Compound; Symmetry; Theory; Linear dichroism of the Cl K edge [Mb]; Depth of the Cl K edge's first peak under the conduction band by the Bethe-Salpeter equation [eV]
Lu(OH)₂Cl; P2₁/m; BSE on r2SCAN; 0.18; -1.0